{"compound": "hexagonal Co3Ta", "space_group": "P63/mmc", "method": "PBEsol+DMFT", "long-time d-shell moment in the paramagnet (maximum over sites) [Bohr magnetons]": 0.215, "maximum short-time (τ = 0) d-shell moment [Bohr magnetons]": 1.445, "effective mass enhancement": 1.488}
{"compound": "triclinic SnN2F4", "space_group": "P-1", "method": "r²SCAN+rVV10", "shear modulus G [GPa]": 9.6, "modulus of elasticity in tension [GPa]": 24.5, "Poisson's ratio (μ)": 0.28, "density ρ [g/cm³]": 3.38, "B [GPa]": 11.7, "elastic anisotropy index Aᵁ": 13}
{"compound": "monoclinic Au6Mg5Ca", "space_group": "P2/m", "method": "DFT-r2SCAN", "EFG V_zz (Ca) [×10²¹ V/m²]": 0.65, "asymmetry parameter of the electric field gradient at Ca": 0.60, "modulus of the calcium nuclear quadrupole coupling e²Qq/h [MHz]": 0.638, "highest nuclear quadrupole resonance frequency of calcium [MHz]": 0.132}
{"compound": "Cs2RbGaO3", "space_group": "C2/m", "method": "r²SCAN shifted to the HSE06 gap", "refractive index n (λ → ∞)": 1.77, "ε_∞": 3.13, "n(589 nm)": 1.80, "long-wavelength refractive-index anisotropy": 0.047, "birefringence value (Δn) at λ = 589 nm": 0.052, "ν_d": 32}
{"compound": "Ti3Mo2Zn", "space_group": "Cmmm", "method": "DFT-r2SCAN", "mean atoms-in-molecules (AIM) charge on Ti [e]": 1.11, "mean atoms-in-molecules (AIM) charge on Mo [e]": -1.17, "mean atoms-in-molecules (AIM) charge on Zn [e]": -0.98}
{"compound": "GaN(0001) with a ScPt overlayer", "method": "DFT-r2SCAN", "energy per unit interface area [J/m2]": 0.85}
{"compound": "tetragonal Pt3MgSr2Ge4", "space_group": "P-4m2", "method": "DFT-r2SCAN", "EFG V_zz (Sr) [×10²¹ V/m²]": 2.54, "asymmetry parameter of the electric field gradient at Sr": 0.47, "modulus of the strontium nuclear quadrupole coupling e²Qq/h [MHz]": 18.7, "highest nuclear quadrupole resonance frequency of strontium [MHz]": 3.06, "EFG V_zz (Mg) [×10²¹ V/m²]": -0.20, "asymmetry parameter of the electric field gradient at Mg": 0.00}
{"compound": "hexagonal Al3Ca", "space_group": "P63/mmc", "method": "DFT-r2SCAN", "number of electrons in occupied 3p states per Al atom": 2.4, "centre of gravity of the occupied Al 3p states with respect to the Fermi energy [eV]": -3.39}